First-principles data

r2SCAN+U gives CoRh2GeO6 [R3] a ⟨V_Bader⟩(Co) of 9.0 Å3, a ⟨V_Bader⟩(Rh) of 11.9 Å3, a ⟨V_Bader⟩(Ge) of 6.4 Å3 and a ⟨V_Bader⟩(O) of 10.5 Å3.
r2SCAN gives NbSnBi [Fddd] a ⟨V_Bader⟩(Nb) of 17.1 Å3, a ⟨V_Bader⟩(Sn) of 25.8 Å3 and a ⟨V_Bader⟩(Bi) of 27.5 Å3.
r2SCAN gives Ni3PdCu [C2/m] a ⟨V_Bader⟩(Ni) of 10.9 Å3, a ⟨V_Bader⟩(Pd) of 14.9 Å3 and a ⟨V_Bader⟩(Cu) of 10.9 Å3.
r2SCAN+rVV10 gives C18H17NO [P-1] a ⟨V_Bader⟩(C) of 10.1 Å3, a ⟨V_Bader⟩(H) of 6.3 Å3, a ⟨V_Bader⟩(O) of 17.9 Å3 and a ⟨V_Bader⟩(N) of 11.2 Å3.
r2SCAN+rVV10 gives C10H22N4O8 [P1] a ⟨V_Bader⟩(C) of 7.0 Å3, a ⟨V_Bader⟩(H) of 3.8 Å3, a ⟨V_Bader⟩(O) of 16.9 Å3 and a ⟨V_Bader⟩(N) of 15.2 Å3.
r2SCAN gives Li4Sr3Si2N6 [C2/m] a ⟨V_Bader⟩(Li) of 3.1 Å3, a ⟨V_Bader⟩(Sr) of 17.0 Å3, a ⟨V_Bader⟩(Si) of 3.6 Å3 and a ⟨V_Bader⟩(N) of 18.7 Å3.
r2SCAN gives CuAu6In3 [R-3] a ⟨V_Bader⟩(Cu) of 12.8 Å3, a ⟨V_Bader⟩(Au) of 20.8 Å3 and a ⟨V_Bader⟩(In) of 17.2 Å3.
r2SCAN gives Cu3InTiSe4 [P2_1/m] a ⟨V_Bader⟩(Cu) of 13.7 Å3, a ⟨V_Bader⟩(In) of 33.3 Å3, a ⟨V_Bader⟩(Ti) of 10.6 Å3 and a ⟨V_Bader⟩(Se) of 30.5 Å3.
r2SCAN+rVV10 gives Fr2Pd3Te4 [Fmmm] a ⟨V_Bader⟩(Fr) of 42.0 Å3, a ⟨V_Bader⟩(Pd) of 22.5 Å3 and a ⟨V_Bader⟩(Te) of 37.8 Å3.
r2SCAN gives GdYPt2Ga4 [Amm2] a ⟨V_Bader⟩(Gd) of 17.0 Å3, a ⟨V_Bader⟩(Y) of 15.1 Å3, a ⟨V_Bader⟩(Pt) of 24.4 Å3 and a ⟨V_Bader⟩(Ga) of 16.7 Å3.
r2SCAN predicts that B6Sb [R-3m] has a ⟨V_Bader⟩(B) of 8.4 Å3 and a ⟨V_Bader⟩(Sb) of 22.0 Å3.
r2SCAN predicts that YScS [Pmmn] has a ⟨V_Bader⟩(Y) of 27.1 Å3, a ⟨V_Bader⟩(Sc) of 17.0 Å3 and a ⟨V_Bader⟩(S) of 26.2 Å3.
r2SCAN gives LiAlMo2O8 [P-1] a ⟨V_Bader⟩(Li) of 3.3 Å3, a ⟨V_Bader⟩(Al) of 3.2 Å3, a ⟨V_Bader⟩(Mo) of 10.3 Å3 and a ⟨V_Bader⟩(O) of 15.3 Å3.
r2SCAN gives CaCoPtGe2 [I-4m2] a ⟨V_Bader⟩(Ca) of 13.4 Å3, a ⟨V_Bader⟩(Co) of 14.4 Å3, a ⟨V_Bader⟩(Pt) of 23.1 Å3 and a ⟨V_Bader⟩(Ge) of 18.7 Å3.
r2SCAN+rVV10 predicts that La6As3P2Te [C2/m] has a ⟨V_Bader⟩(La) of 23.0 Å3, a ⟨V_Bader⟩(As) of 35.7 Å3, a ⟨V_Bader⟩(P) of 34.4 Å3 and a ⟨V_Bader⟩(Te) of 39.9 Å3.
r2SCAN gives BaAg5Al2 [Immm] a ⟨V_Bader⟩(Ba) of 27.2 Å3, a ⟨V_Bader⟩(Ag) of 24.0 Å3 and a ⟨V_Bader⟩(Al) of 13.1 Å3.